Simulation summary

## Ru$_{4}$VGe$_{3}$ in #139
GGA-PBEsol results
cell volume (Z = 2): 214.2 Å³
volume per atom: 13.39 Å³

## SnGaCa$_{2}$N in #11
r2SCAN meta-GGA results
volume of the unit cell: 223.5 Å³
number of atoms in the cell: 10
volume per atom: 22.35 Å³

## TiWSiC$_{3}$ in #156
PET-OMat-S (machine-learned potential) results
unit cell volume: 73.58 Å³
number of atoms in the cell: 6
volume per atom: 12.26 Å³

## Ca2Ni3O8 in C2/m
HSE06 hybrid DFT results
volume of the conventional unit cell: 286.4 Å³
number of formula units Z: 2
volume per atom: 11.02 Å³

## Cu$_{4}$MoTi$_{5}$ in #123
r2SCAN meta-GGA results
unit-cell volume (Z = 1): 146.9 Å³

## chalcopyrite Ga2PAs in I-42d
SevenNet-l3i5 (machine-learned potential) results
conventional cell volume: 354.2 Å³
number of atoms in the cell: 16

## Ir$_{6}$NiMn in #123
r2SCAN meta-GGA results
conventional cell volume: 109.7 Å³
number of formula units Z: 1

## PdRuSb in #216
MS1 results
volume of the conventional unit cell (Z = 4): 218.7 Å³

## Cs$_{3}$TeH in #221
GGA-PBEsol results
unit cell volume (5 atoms): 192.5 Å³
volume per atom: 38.49 Å³

## Mg3Ta2NbPt6 in Cmmm
r2SCAN meta-GGA results
unit cell volume (24 atoms): 379.9 Å³
volume per atom: 15.83 Å³

## FeB-type NiY in #62
rVV10 results
conventional cell volume: 163.5 Å³
number of atoms in the cell: 8

## CdI2-type SiS2 in P-3m1
rev-vdW-DF2 results
cell volume V: 54.54 Å³
number of atoms in the cell: 3